Calculated properties

Within r2SCAN, Ba3ZrRu2O9 (P63/mmc) is found to have a magnetic moment of 0.13 μB/atom.
hexagonal Y-Mg-Ga compound YMgGa (P-62m, no. 189) was studied in HSE06 + SOC, where its undoped conductivity over relaxation time (a, 300 K) equals 29 ×10¹⁸ per Ω m s, its undoped conductivity over relaxation time (a, 600 K) equals 31 ×10¹⁸ per Ω m s, its undoped conductivity over relaxation time (a, 900 K) equals 33 ×10¹⁸ per Ω m s, its undoped conductivity over relaxation time (c, 300 K) equals 98 ×10¹⁸ per Ω m s, its undoped conductivity over relaxation time (c, 600 K) equals 97 ×10¹⁸ per Ω m s and its undoped conductivity over relaxation time (c, 900 K) equals 97 ×10¹⁸ per Ω m s.